Simulation summary

At the r²SCAN level, LuIn$_3$ [Pm$\bar{3}$m] shows an interband ε2 (0.5 eV) of 77, an interband ε2 (0.75 eV) of 32, an interband ε2 (1 eV) of 41, an interband ε2 (1.25 eV) of 42, an interband ε2 (1.5 eV) of 37 and an interband ε2 (2 eV) of 30. According to r²SCAN, ScPd$_2$Cu$_3$ [C2/c] has an interband ε2 (0.5 eV) of 85, an interband ε2 (0.75 eV) of 51, an interband ε2 (1 eV) of 32, an interband ε2 (1.25 eV) of 25, an interband ε2 (1.5 eV) of 19 and an interband ε2 (2 eV) of 16. At the r²SCAN level, Ca$_3$Ga$_2$Ge$_2$ [Immm] shows an interband ε2 (0.5 eV) of 5.4, an interband ε2 (0.75 eV) of 4.7, an interband ε2 (1 eV) of 10, an interband ε2 (1.25 eV) of 13, an interband ε2 (1.5 eV) of 8.6 and an interband ε2 (2 eV) of 13. At the r²SCAN level, Ni2ZnP [Pnma] shows an interband ε2 (3 eV) of 13 and an interband ε2 (5 eV) of 8.9.